Crystal, Symmetry, Theory, Result
Cs2CdGe3Se8, P212121, GGA-PBE, unit cell volume 1982 Å³; number of formula units Z 4
Ba2SrCl6, #189, r²SCAN+D3(BJ), conventional cell volume (Z = 1) 246.7 Å³; volume per atom 27.41 Å³
NbZnPt2, P4/mmm, DFT-LDA, unit-cell volume 59.86 Å³; number of formula units Z 1
Sr4CaCdO6, C2/m, OFR2, cell volume (Z = 2) 375.2 Å³
cubic UN, -, BEEF-vdW, unit cell volume (8 atoms) 118.2 Å³
chalcopyrite CuGaSe2, -, r²SCAN+D4, unit cell volume (16 atoms) 344.5 Å³
MgBeCd2Te4, P3m1, AM05, cell volume (Z = 1) 251.3 Å³
HfGe2SiO8, P3, GGA-PBEsol, volume of the conventional unit cell 222.7 Å³; number of formula units Z 1; volume per atom 18.56 Å³
In3AlP2Sb2, #6, MACE-MPA-0 (machine-learned potential), conventional cell volume 231.0 Å³; number of formula units Z 1
MgHgZn2S4, #160, PET-MAD-S 1.6+D3(BJ) (machine-learned potential), "volume of the unit cell (hexagonal axes, 24 atoms) 516.4 Å³; volume per atom 21.52 Å³"
MgSnBi2, #122, r2SCAN meta-GGA, unit cell volume (Z = 4) 601.5 Å³
CrNbCSi, #160, GGA-PBEsol, volume of the conventional unit cell (hexagonal axes) 146.3 Å³; number of formula units Z 3; volume per atom 12.19 Å³